DFT-r2SCAN predicts that CaIrBN in P4/nmm has a shear modulus of 74.8 GPa, a Young's modulus of 195 GPa, a Poisson ratio of 0.31, a density of 8.10 g/cm³, a hydrostatic bulk modulus of 167 GPa and a universal anisotropy index of 0.50.
r²SCAN+rVV10 predicts that the Pd3Sn(100) [Pm-3m]/InGaAs2(100) [P-4m2] [zincblende (110)] interface (remark: this method failed a lab check: work of separation) has a work of separation of 2.36 J/m².